Computed values

cubic NbMo3 in Fm-3m, cubic by DFT-r2SCAN => conventional cell volume 258.2 Å³, number of formula units Z 4
tetragonal PdSi in P4/nmm, tetragonal by DFT-r2SCAN => conventional cell volume (Z = 2) 56.82 Å³, volume per atom 14.21 Å³
rhombohedral MgPdBr6 in R3, rhombohedral by r2SCAN+rVV10 => conventional cell volume (hexagonal axes) 657.1 Å³, number of atoms in the cell 24
Hf3O in Cmmm by DFT-r2SCAN => conventional cell volume (Z = 2) 136.3 Å³
cubic Ti3NbN4 in Pm-3m, cubic by GAM => conventional cell volume (8 atoms) 80.02 Å³
trigonal TiNbCrN3 in P-3m1, trigonal by DFT-PBEsol => conventional cell volume 113.4 Å³, number of formula units Z 2
NaSH in R3m by DFT-r2SCAN => conventional cell volume (hexagonal axes) 152.5 Å³, number of formula units Z 3, volume per atom 16.95 Å³
rocksalt BaO by sX-LDA => conventional cell volume 159.4 Å³, number of atoms in the cell 8, volume per atom 19.92 Å³
GeSi7 in R-3m by DFT-r2SCAN => conventional cell volume (hexagonal axes) 517.4 Å³, number of formula units Z 3
FeCo5 in P-62m by DFT-r2SCAN => conventional cell volume 65.16 Å³, number of formula units Z 1, volume per atom 10.86 Å³
KAlGeO4 in P63 by revPBE+D3(BJ) => conventional cell volume (14 atoms) 216.3 Å³
orthorhombic Ga2Al2PSb3 in Pmm2, orthorhombic by PET-OMat-S (machine-learned potential) => conventional cell volume (8 atoms) 220.5 Å³, volume per atom 27.56 Å³
triclinic Mg3ZnPb2S4Se2 in P1, triclinic by PET-OMAD-S (machine-learned potential) => conventional cell volume 311.3 Å³, number of formula units Z 1
Na2S in P63mc by r2SCAN+rVV10 => conventional cell volume 126.3 Å³, number of formula units Z 2
triclinic C22H24S2 in P-1, triclinic by r2SCAN+D4 => conventional cell volume (Z = 1) 441.7 Å³
cubic Cd2Pb in Fm-3m, cubic by DFT-r2SCAN => conventional cell volume (Z = 4) 347.9 Å³
tetragonal Au3Ag4 in I4/mmm, tetragonal by HSE12s => conventional cell volume (14 atoms) 250.6 Å³
rhombohedral Ba2TlSbO6 in R-3, rhombohedral by DFT-HSE06 => conventional cell volume (hexagonal axes) 443.2 Å³, number of atoms in the cell 30
tetragonal Li3SbS4 in I4/mmm, tetragonal by DFT-PBEsol => conventional cell volume 275.2 Å³, number of atoms in the cell 16
β-cristobalite-type GeO2 in I-42d, tetragonal by DFT-PBEsol => conventional cell volume (12 atoms) 193.4 Å³
Li2SnV3O8 in Cc by r2SCAN+U+rVV10 => conventional cell volume (Z = 4) 572.9 Å³
orthorhombic CdTiN2 in Pna21, orthorhombic by PET-OMat-S (machine-learned potential) => conventional cell volume 228.4 Å³, number of atoms in the cell 16, volume per atom 14.27 Å³
NbFe4Ni in F-43m by DFT-r2SCAN => conventional cell volume (24 atoms) 302.6 Å³
orthorhombic KCd2F5 in Immm, orthorhombic by r2SCAN+D3(BJ)-ATM => conventional cell volume 231.1 Å³, number of atoms in the cell 16
tetragonal NaPdH2 in P4/mmm, tetragonal by DFT-r2SCAN => conventional cell volume (Z = 1) 43.16 Å³
rhombohedral TiFeO3 in R3m, rhombohedral by DFT-PBE => conventional cell volume (hexagonal axes, Z = 3) 210.8 Å³
RuPd2NiGe4 in Pm by DFT-PBEsol => conventional cell volume 118.3 Å³, number of formula units Z 1
Hf3Pt5 in Pbam by DFT-PBEsol => conventional cell volume 274.2 Å³, number of formula units Z 2, volume per atom 17.14 Å³
rocksalt HfN in Fm-3m, cubic by MS2 => conventional cell volume (Z = 4) 91.44 Å³
monoclinic Sb4Sn3Ge5 in P2, monoclinic by PET-OMAD-S (machine-learned potential) => conventional cell volume 284.8 Å³, number of formula units Z 1, volume per atom 23.73 Å³
tetragonal BaSrTi2O6 in P4/mmm, tetragonal by MACE-MPA-0+D3(BJ) (machine-learned potential) => conventional cell volume (10 atoms) 124.4 Å³, volume per atom 12.44 Å³
orthorhombic Eu2CoRu3Si4 in C222, orthorhombic by DFT-PBEsol => conventional cell volume 327.3 Å³, number of atoms in the cell 20